According to r2SCAN+U, NpO$_{12}$Tl$_{2}$U$_{3}$ [#166] has a sizes of spin moments (with spin-orbit coupling, Np) of 2.45 μB and a net spin moment (with spin-orbit coupling) of 2.85 μB per formula unit.
At the r2SCAN+U level, Bi$_{2}$FeO$_{9}$Ra$_{3}$ [#164] shows a sizes of spin moments (with spin-orbit coupling, Fe) of 3.91 μB.